Calculated properties

r2SCAN+U predicts that NaFeSn2O6 in Pm has a cell volume V of 245.6 Å³ and a number of formula units Z of 2.
r2SCAN+U predicts that SrZnNiO3 in P4/mmm, no. 123 has a cell volume V of 164.3 Å³ and a number of atoms in the cell of 12.
MACE-MPA-0 (machine-learned potential) gives Li8CoO6 in P63cm, no. 185 a cell volume V (30 atoms) of 290.4 Å³.
hybrid DFT (HSE06) gives Zn3CoO4 in P3m1 a cell volume V (Z = 1) of 95.60 Å³.
HSEsol predicts that Ca2NiPd in Fm-3m, no. 225 has a cell volume V (Z = 4) of 324.6 Å³.
r2SCAN+rVV10 gives Cu4(SO4)Te in P4/n, no. 85 a cell volume V (Z = 2) of 276.2 Å³ and a volume per atom of 13.81 Å³.
SevenNet-l3i5 (machine-learned potential) gives PbGe2Cl6 in C2/m (remark: doubtful: it relaxed to a cell whose proportions differ from the given one's by over 8%) a cell volume V (18 atoms) of 717.5 Å³.
PBEsol+D3(BJ) predicts that Au2ZnSiS2Te2 in C2 has a cell volume V of 393.5 Å³ and a number of atoms in the cell of 16.
DFT (r2SCAN) predicts that Sc3RhGa3 in C2/m, no. 12 has a cell volume V (28 atoms) of 526.7 Å³.
PET-MAD-S 1.6 (machine-learned potential) gives 21R-silicon carbide a cell volume V (hexagonal axes) of 434.7 Å³ and a number of formula units Z of 21.
PBE+D3(BJ) gives ZrSnS3Se in P3m1, no. 156 a cell volume V (Z = 1) of 137.0 Å³.
r2SCAN+U gives strontium molybdate(IV) in C2/m, no. 12 a cell volume V of 256.6 Å³ and a number of atoms in the cell of 20.